First-principles data

optB88-vdW run on Ni₃Zn intermetallic in Pm3̄m, no. 221 finished: volume of the unit cell (Z = 1) = 45.64 Å³
PBE+D3(BJ)-ATM run on delta-TiN finished: volume of the unit cell (Z = 4) = 74.84 Å³, volume per atom = 9.355 Å³
r2SCAN+SOC run on CaAu₂GaAl intermetallic in P4/nmm, no. 129 finished: volume of the unit cell = 200.1 Å³, number of atoms in the cell = 10
PET-OMat-S (machine-learned potential) run on Al₂NP in Cm, no. 8 finished: volume of the unit cell = 360.5 Å³, number of formula units Z = 6
PBEsol run on Sc₄AgZn₂Al intermetallic in C2, no. 5 finished: volume of the unit cell = 894.9 Å³, number of formula units Z = 6
r²SCAN run on WN in Pm-3m finished: volume of the unit cell = 69.33 Å³, number of formula units Z = 3, volume per atom = 11.56 Å³
r²SCAN run on YHf₃N₄ (yttrium hafnium nitride) in P6₃/mmc, no. 194 finished: volume of the unit cell (16 atoms) = 195.4 Å³, volume per atom = 12.21 Å³
r²SCAN run on Au₃Cu intermetallic in Pmm2, no. 25 finished: volume of the unit cell (4 atoms) = 65.04 Å³
Stillinger-Weber (force field) run on Zn₄SSe₃ in Cm, no. 8 finished: volume of the unit cell = 353.3 Å³, number of formula units Z = 2, volume per atom = 22.08 Å³
r²SCAN run on Y₃MnB₇ (yttrium manganese boride) in Cmcm, no. 63 finished: volume of the unit cell (Z = 4) = 504.7 Å³
r²SCAN run on Mg3Rh2Ni in Cmmm finished: volume of the unit cell = 172.9 Å³, number of atoms in the cell = 12
PET-OMAD-S (machine-learned potential) run on LuTaO₄ (lutetium tantalum oxide) in I4₁/amd, no. 141 finished: volume of the unit cell (24 atoms) = 340.9 Å³
r2SCAN+rVV10 run on CaGa2Te4 in I-4 finished: volume of the unit cell (Z = 2) = 458.8 Å³
OFR2 run on Ba₂ScHfO₆ (barium scandium hafnium oxide) in Fm3̄m, no. 225 finished: volume of the unit cell = 574.3 Å³, number of formula units Z = 4
r²SCAN run on Nb₂MoRu intermetallic in Fm3̄m, no. 225 finished: volume of the unit cell = 258.9 Å³, number of atoms in the cell = 16, volume per atom = 16.18 Å³
r²SCAN run on V4CrIrSi2 in Pm finished: volume of the unit cell = 101.0 Å³, number of formula units Z = 1
r²SCAN run on Y₅InN₆ (yttrium indium nitride) in P2/m, no. 10 finished: volume of the unit cell (12 atoms) = 172.1 Å³, volume per atom = 14.34 Å³
r²SCAN run on Zr₂Pt₂GaAs (zirconium platinum gallium arsenide) in I4̄2d, no. 122 finished: volume of the unit cell (24 atoms) = 472.9 Å³, volume per atom = 19.70 Å³
PBE run on HfNb₃WC₅ (hafnium niobium tungsten carbide) in R3m, no. 160 finished: volume of the unit cell (hexagonal axes) = 337.1 Å³, number of atoms in the cell = 30, volume per atom = 11.24 Å³
PBEsol run on vacancy-ordered double perovskite Rb2TeBr6 in Fm-3m finished: volume of the unit cell = 1228 Å³, number of atoms in the cell = 36
r2SCAN+rVV10 run on CoGeMoSe6 in P1 finished: volume of the unit cell = 1656 Å³, number of atoms in the cell = 72
LDA run on Janus SnSSe finished: volume of the unit cell (3 atoms) = 69.14 Å³
r2SCAN+D3(BJ) run on HfVZr₃S₁₀ (hafnium vanadium zirconium sulfide) in P3m1, no. 156 finished: volume of the unit cell (15 atoms) = 323.4 Å³
PET-OMAD-S (machine-learned potential) run on Al₂InGaSb₄ (aluminum indium gallium antimonide) in P4̄2m, no. 111 finished: volume of the unit cell = 241.8 Å³, number of formula units Z = 1
PBEsol run on Ca₄Bi₄O₈IBr₃ in Cm, no. 8 finished: volume of the unit cell (40 atoms) = 792.5 Å³, volume per atom = 19.81 Å³
PBE+D3 run on Sn₄P₃ (tin phosphide) in R3̄m, no. 166 finished: volume of the unit cell (hexagonal axes, Z = 3) = 497.9 Å³
PBEsol run on GaPt7 in Fm-3m finished: volume of the unit cell (Z = 4) = 476.4 Å³
PET-OMat-S (machine-learned potential) run on Ba₂STe in R3m, no. 160 finished: volume of the unit cell (hexagonal axes) = 465.6 Å³, number of formula units Z = 3
optB86b-vdW run on AuGeP in R3m, no. 160 finished: volume of the unit cell (hexagonal axes) = 197.0 Å³, number of atoms in the cell = 9
r2SCAN+rVV10 run on NiMnS₂ (nickel manganese sulfide) in R3m, no. 160 finished: volume of the unit cell (hexagonal axes) = 203.5 Å³, number of atoms in the cell = 12, volume per atom = 16.96 Å³
HSE06+D3 run on HoN (holmium nitride) in Fm3̄m, no. 225 finished: volume of the unit cell (8 atoms) = 110.6 Å³
HSE06 run on Ag₃Zn₈ intermetallic in C2/m, no. 12 finished: volume of the unit cell = 339.5 Å³, number of formula units Z = 2, volume per atom = 15.43 Å³